DFT results

Q: What does r²SCAN + spin-orbit coupling give for Pt₈Ru [I4/mmm]?
A: The spin magnetisation is 0.45 T.

Q: What does r²SCAN + spin-orbit coupling give for AsCr₂ [P-62m]?
A: The spin magnetisation is 0.21 T.

Task: estimate the r²SCAN + spin-orbit coupling result for CoNi14Zn [Amm2].
Answer: spin magnetisation 0.78 T

Task: estimate the r²SCAN + spin-orbit coupling result for CoPt9In2 [P4/mmm].
Answer: spin magnetisation 0.21 T

Q: What does r²SCAN + spin-orbit coupling give for Fe₃GaNi₁₂ [P4/mmm]?
A: The spin magnetisation is 1.14 T.

Task: estimate the r²SCAN + spin-orbit coupling result for B₂GdO₆Sc [R-3].
Answer: spin magnetisation 0.73 T

Task: estimate the r²SCAN + spin-orbit coupling result for Br₆MnRbTl [P-31c].
Answer: spin magnetisation 0.11 T

Q: What does r²SCAN + spin-orbit coupling give for Mn₄SnTe₈ [R-3m]?
A: The spin magnetisation is 0.43 T.